When CoMoO3F2 (Cmcm, #63) is calculated with PBE+U, the cell volume V is 366.2 Å³ and the number of formula units Z is 4.
When the silver vanadium telluride Ag3VTe4 (P-43m, #215) is calculated with r2SCAN+rVV10, the unit-cell volume (Z = 1) is 252.0 Å³ and the volume per atom is 31.50 Å³.
When intermetallic AgMgBi (C2/m, #12) is calculated with MACE-MPA-0 (machine-learned potential), the volume of the unit cell is 303.0 Å³ and the number of atoms in the cell is 12.
We ran PBEsol on the zirconium cobalt silicide Zr2CoSi3 (P6_3/mmc, #194) and found that its unit cell volume is 171.2 Å³ and its number of atoms in the cell is 12.
When the strontium scandium iridium antimonide Sr2ScIrSb2 (P-4m2, #115) is calculated with r2SCAN+rVV10, the unit cell volume is 159.3 Å³ and the number of atoms in the cell is 6.
We ran PBE+D3(BJ) on B4NPAs2 (Pmm2) and found that its cell volume (Z = 1) is 118.1 Å³.
When the calcium hafnium lead oxide CaHfPb2O6 (F-43m, #216) is calculated with r2SCAN, the cell volume is 572.8 Å³ and the number of formula units Z is 4.
We ran PBE+D3(BJ) on rock salt lithium chloride and found that its cell volume (8 atoms) is 127.5 Å³.
When intermetallic Ba2MgAu4Zn3 (P-4m2, #115) is calculated with r2SCAN, the cell volume is 232.8 Å³ and the number of formula units Z is 1.
When In2Al2BN5 (R3m) is calculated with PBE, the unit cell volume (hexagonal axes) is 353.7 Å³ and the number of atoms in the cell is 30.
When CrPS4 (chromium thiophosphate) (C2/m, #12) is calculated with r2SCAN+rVV10, the unit cell volume (24 atoms) is 485.8 Å³ and the volume per atom is 20.24 Å³.
When SmLa2O4Cl (P4/mmm, #123) is calculated with HSE06, the cell volume is 150.9 Å³ and the number of formula units Z is 1.
When PbCaTiRuO6 (I-4, #82) is calculated with PBE, the volume of the conventional unit cell (20 atoms) is 241.9 Å³.
We ran r2SCAN on intermetallic CaNiCu4 (P-6m2, #187) and found that its unit cell volume is 86.04 Å³ and its number of formula units Z is 1.
When orthorhombic zinc germanium nitride (Pna2_1, #33) is calculated with PBEsol, the unit-cell volume is 181.0 Å³ and the number of atoms in the cell is 16.
We ran LDA on DyY (P-6m2) and found that its unit-cell volume is 57.65 Å³ and its number of formula units Z is 1.